At the r²SCAN level, ThMn$_{2}$Si$_{2}$ (space group I4/mmm) shows a nearest neighbours (Mn–Si) of 2.48 Å and a nearest neighbours (Th–Si) of 3.13 Å.
According to r²SCAN, La$_{2}$PtO$_{5}$ (space group C2/m) has a density of 7.43 g/cm³, an energy above competing phases of -7 meV/atom and a cohesive energy of 6.10 eV/atom.